* Sn₂MoSc₃N₂ (space group P3m1): MS2 volume of the unit cell (8 atoms) 129.1 Å³
* Pt₂Nb₃Hf₃ (space group Pmm2): r2SCAN+SOC volume of the unit cell 145.9 Å³, number of atoms in the cell 8, volume per atom 18.24 Å³